DFT results

With r²SCAN + spin-orbit coupling, we obtain for conduction electrons in proustite silver thioarsenite a (S²σ/τ)_max at room temperature subject to abs(S) ≥ 100 μV/K of 16 ×10¹⁰ W/(m K² s).

With HSE06 + spin-orbit coupling, we obtain for conduction electrons in BaSn3Te4 [#65] a (S²σ/τ)_max at room temperature subject to abs(S) ≥ 100 μV/K of 2.4 ×10¹⁰ W/(m K² s) and a (S²σ/τ)_max at T = 600 K subject to abs(S) ≥ 100 μV/K of 32 ×10¹⁰ W/(m K² s).

Calculations on hole carriers in BaP3 [#14] with HSE06 + spin-orbit coupling yield a maximum power factor divided by relaxation time at room temperature of 21 ×10¹⁰ W/(m K² s), a maximum power factor divided by relaxation time at 600 K of 36 ×10¹⁰ W/(m K² s) and a maximum power factor divided by relaxation time at 900 K of 40 ×10¹⁰ W/(m K² s).

With r²SCAN + spin-orbit coupling, we obtain for conduction electrons in Li3CuO3 [#136] a maximum power factor divided by relaxation time at room temperature of 11 ×10¹⁰ W/(m K² s), a maximum power factor divided by relaxation time at 600 K of 19 ×10¹⁰ W/(m K² s) and a maximum power factor divided by relaxation time at 900 K of 19 ×10¹⁰ W/(m K² s).